Simulation summary

r2SCAN with hybrid band edges predicts that the Ho₀.₉Ga₀.₁O₁.₅/GaN interface (remark: a learned potential made the glass; this method failed a lab check: barrier for electrons; 4f levels left out) has a conduction band discontinuity (Ho₀.₉Ga₀.₁O₁.₅ relative to GaN) of 1.408 eV.
r2SCAN+rVV10 predicts that TiSbS₄ [P2/m, monoclinic] has a stacking period per layer in the parent crystal of 5.82 angstrom and a closest interlayer contact distance of 3.59 angstrom.
r2SCAN meta-GGA gives BaRh2Sn [P63/mmc] a zz component of the Ba electric-field-gradient tensor in its principal axis system of -17.5 ×10²¹ V/m², an asymmetry parameter of the electric field gradient at Ba of 0.00, an absolute value of eQV_zz/h at the barium nucleus of 99.9 MHz, a frequency of the uppermost Ba NQR line of 49.9 MHz, a zz component of the Rh electric-field-gradient tensor in its principal axis system of 5.32 ×10²¹ V/m² and an asymmetry parameter of the electric field gradient at Rh of 0.00.
HSE06 + spin-orbit coupling gives PtIn₆Ga₂O₈ [Fm3̄m, cubic] an intrinsic carrier density at 900 K of 1.3e+16 cm^-3.
r2SCAN meta-GGA predicts that Ag₆TiF₁₂ [R3̄, rhombohedral] has a magnetic moment per atom of 0.11 μ_B/atom.
r2SCAN with HSE06 band edges predicts that Zn vacancy in 10H-ZnS [P63mc] (site 2b at 1/3 2/3 0.1, in the growth that favours it most) has a defect formation energy of the +2 charge state for EF at the valence band edge of 1.43 eV, a defect formation energy of the +1 charge state for EF at the valence band edge of 2.43 eV, a defect formation energy of the 0 charge state for EF at the valence band edge of 2.79 eV, a defect formation energy of the -1 charge state for EF at the valence band edge of 3.14 eV and a defect formation energy of the -2 charge state for EF at the valence band edge of 4.47 eV.
r2SCAN+rVV10 gives the (110) facet of Zr₃Cd₃N [Fd3̄m, cubic] a work function Φ of 4.04 eV.
DFT (PBEsol) predicts that Sc₂TiCoC₃ [P4/mmm, tetragonal] has a mean atomic volume of 11.6 Å^3/atom.
r2SCAN+U and HSE06 predicts that ZnFeSnO₄ [Imma, orthorhombic] has a highest longitudinal-optic (LO) polar mode frequency of 662 cm^-1.
HSE06 hybrid DFT predicts that Ba3CaFe2O9 [P63/mmc] has a calculated lowest direct bandgap of 2.88 eV.
r2SCAN+rVV10 gives NaCdSb [Pnma, orthorhombic] an average Bader volume per Na atom of 10.4 Å3, an average Bader volume per Cd atom of 25.2 Å3 and an average Bader volume per Sb atom of 43.6 Å3.
r2SCAN meta-GGA gives YTi2Pt2In3 [Amm2] an absorptive part of the interband relative permittivity at 0.5 eV of 50, an absorptive part of the interband relative permittivity at 0.75 eV of 40, an absorptive part of the interband relative permittivity at 1 eV of 44, an absorptive part of the interband relative permittivity at 1.25 eV of 39, an absorptive part of the interband relative permittivity at 1.5 eV of 34 and an absorptive part of the interband relative permittivity at 2 eV of 26.